Calculated properties

Q: What does r2SCAN give for Ca$_{3}$HgO$_{6}$Pb (R$\bar{3}$c)?
A: The unit cell volume (hexagonal axes) is 937.2 Å³ and the number of atoms in the cell is 66.

Task: estimate the SevenNet-l3i5 (machine-learned potential) result for A15 PdV$_{3}$ (Pm$\bar{3}$n).
Answer: unit cell volume 111.6 Å³ and number of atoms in the cell 8

Q: What does r2SCAN give for RhIrZnGa (F-43m)?
A: The conventional cell volume (16 atoms) is 215.7 Å³.

Q: What does BEEF-vdW give for CoGe4 (P3121)?
A: The unit cell volume (Z = 3) is 253.5 Å³ and the volume per atom is 16.90 Å³.

Task: estimate the r2SCAN+rVV10 result for Pb$_{5}$S$_{8}$Sb$_{2}$ (P$\bar{3}$m1).
Answer: conventional cell volume (15 atoms) 382.5 Å³

Q: What does r2SCAN give for Al$_{3}$NP$_{2}$ (P3m1)?
A: The conventional cell volume is 101.1 Å³, the number of atoms in the cell is 6 and the volume per atom is 16.85 Å³.

Q: What does PET-OMAD-S+D3(BJ) (machine-learned potential) give for B$_{2}$InN$_{4}$Y (R3m)?
A: The cell volume (hexagonal axes) is 255.2 Å³ and the number of formula units Z is 3.

Task: estimate the r2SCAN result for BiNdO$_{8}$P$_{2}$ (I$\bar{4}$m2).
Answer: unit cell volume 314.4 Å³ and number of formula units Z 2

Q: What does r2SCAN give for Mn9Fe (P4/mmm)?
A: The conventional cell volume is 142.3 Å³, the number of atoms in the cell is 10 and the volume per atom is 14.23 Å³.

Q: What does r2SCAN+U give for MnFeScRhO6 (P3m1)?
A: The unit cell volume (10 atoms) is 109.2 Å³ and the volume per atom is 10.92 Å³.

Q: What does SevenNet-l3i5 (machine-learned potential) give for BiMn$_{2}$Se (C2/m)?
A: The unit-cell volume (Z = 2) is 170.8 Å³.

Q: What does BEEF-vdW give for Al$_{14}$Ca$_{12}$O$_{33}$ (I$\bar{4}$)?
A: The unit cell volume (118 atoms) is 1776 Å³ and the volume per atom is 15.05 Å³.

Task: estimate the r2SCAN result for Pb(IO3)F (Pm).
Answer: volume of the conventional unit cell 101.3 Å³, number of formula units Z 1 and volume per atom 16.89 Å³

Q: What does MS1 give for BaSeBr (Immm)?
A: The conventional cell volume (Z = 4) is 454.9 Å³ and the volume per atom is 37.91 Å³.

Task: estimate the LDA result for MoV (P4/nmm).
Answer: unit cell volume 55.16 Å³ and number of atoms in the cell 4

Q: What does r2SCAN give for AgAl$_{4}$CuIr$_{2}$ (C222)?
A: The conventional cell volume (Z = 2) is 222.8 Å³ and the volume per atom is 13.92 Å³.

Task: estimate the r2SCAN0 result for BeCd$_{4}$Se$_{2}$Te$_{3}$ (Imm2).
Answer: unit cell volume (20 atoms) 591.6 Å³

Q: What does r2SCAN give for Ag$_{3}$GaZn$_{7}$ (P3m1)?
A: The cell volume (Z = 1) is 176.9 Å³ and the volume per atom is 16.08 Å³.

Task: estimate the r2SCAN result for Ca$_{3}$Ge$_{3}$La$_{2}$O$_{12}$ (Ia$\bar{3}$d).
Answer: unit-cell volume (Z = 8) 2256 Å³

Q: What does PBE give for FeNaP$_{2}$S$_{7}$ (C2)?
A: The volume of the conventional unit cell is 533.5 Å³, the number of atoms in the cell is 22 and the volume per atom is 24.25 Å³.

Task: estimate the r2SCAN result for SrCuS2 (Cmcm).
Answer: volume of the unit cell (16 atoms) 369.2 Å³

Q: What does r2SCAN give for Ca$_{2}$IrO$_{6}$Ti (P2$_{1}$/c)?
A: The cell volume V is 226.0 Å³ and the number of formula units Z is 2.

Task: estimate the GFN1-xTB (tight binding) result for ordered Ge$_{0.25}$Si$_{0.75}$ (Fmm2).
Answer: volume of the conventional unit cell 379.2 Å³ and number of atoms in the cell 16

Task: estimate the optB88-vdW result for B$_{6}$Nd (Pm$\bar{3}$m).
Answer: cell volume (Z = 1) 70.63 Å³